{"formula": "ScMnZn11", "sg": "C2/m", "xc": "r²SCAN", "Fermi-level DOS projected onto Sc 3d orbitals (per eV per Sc atom)": 0.66, "Fermi-level DOS projected onto Mn 3d orbitals (per eV per Mn atom)": 0.51, "Fermi-level DOS projected onto Zn 3d orbitals (per eV per Zn atom)": 0.006}
{"formula": "Zn2NCl", "sg": "Pna21", "xc": "r²SCAN", "remark": "has imaginary modes", "highest polar longitudinal optical phonon frequency [cm^-1]": 765}